First-principles data

orthorhombic barium scandium oxide (Ba2Sc2O5) (space group Ima2, #46) was studied in r2SCAN (remark: without LO-TO splitting), where its highest phonon wavenumber at q = 0 (without LO–TO splitting) equals 720 cm-1.
Within r2SCAN, rhombohedral Ba2CuO2Cl (space group R-3m, #166) (remark: without LO-TO splitting) is found to have a highest phonon wavenumber at q = 0 (without LO–TO splitting) of 645 cm-1.